plattnerite (lead dioxide), conduction-band electrons; HSE06 with spin–orbit coupling; highest power factor over relaxation time (300 K) 1.4 ×10¹⁰ W/(m K² s); highest power factor over relaxation time (600 K) 3.1 ×10¹⁰ W/(m K² s); highest power factor over relaxation time (900 K) 5.7 ×10¹⁰ W/(m K² s)